Computed values

We ran r2SCAN+rVV10 on tetragonal RbMg4Sb2As (P4/mmm) and found that its principal EFG component V_zz at the As site is -2.76 ×10²¹ V/m², its (V_xx − V_yy)/V_zz at the As site is 0.00, its abs(C_Q) for As is 20.7 MHz and its max. NQR freq. (As) is 10.4 MHz.